DFT results

| Crystal | Space group | Case | Functional | Result |
|---|---|---|---|---|
| cubic ZrO2(110)/orthorhombic MoO3(100) stack | - | - | r²SCAN+rVV10 | interfacial work of separation 0.63 J m⁻²; minimum distance across the interface d_min 2.26 angstrom; interface dipole -0.71 eV |
| Mg30 Ni1 O32 Zn1 | No. 123 | - | hybrid DFT (HSE06) | largest magnitude of the magnetisation integrated over one Ni-centred atomic sphere 1.70 Bohr magnetons |
| Ca2 Hf1 N4 Np1 | No. 10 | - | DFT (r2SCAN) | net spin moment 0.00 Bohr magnetons per atom |
| P4 Rh6 Sr1 | No. 187 | - | DFT (r2SCAN) | N_4d(E_F) of Sr in states/(eV·Sr atom) 0.21; N_4d(E_F) of Rh in states/(eV·Rh atom) 0.61; N_3p(E_F) of P in states/(eV·P atom) 0.28 |
| Ag1 I4 K1 Li2 | No. 121 | - | r²SCAN+rVV10 | magnitude of e²qQ/h at the I site 204 MHz; frequency of the uppermost I NQR line 60.6 MHz |
| C2H5ClCuO4 | No. 14 | - | r²SCAN+rVV10 | number of 3d electrons per copper atom in filled states 9.2; normalized first moment of the occupied Cu 3d projected density of states about the VBM -2.06 eV; number of 1s electrons per hydrogen atom in filled states 0.5; normalized first moment of the occupied H 1s projected density of states about the VBM -6.36 eV; number of 2p electrons per carbon atom in filled states 2.2; normalized first moment of the occupied C 2p projected density of states about the VBM -5.92 eV |
| I1 Mn1 O2 Sr1 | No. 63 | at 300 K | r²SCAN+U | lattice thermal conductivity along the a axis within a single 100 nm grain 2.5 W/m·K; lattice thermal conductivity along the b axis within a single 100 nm grain 0.87 W/m·K; lattice thermal conductivity κ_L of an individual 100 nm crystallite along the c axis 6.8 W/m·K |
| Br5 Cl1 Mo1 Rb2 | No. 42 | - | r²SCAN+U+rVV10 | magnitude of e²qQ/h at the Mo site 7.13 MHz; frequency of the uppermost Mo NQR line 2.12 MHz; main component V_zz of the EFG tensor at Cl 10.6 ×10²¹ V/m²; (V_xx − V_yy)/V_zz at the Cl site 0.64; magnitude of e²qQ/h at the Cl site 20.9 MHz; frequency of the uppermost Cl NQR line 11.2 MHz |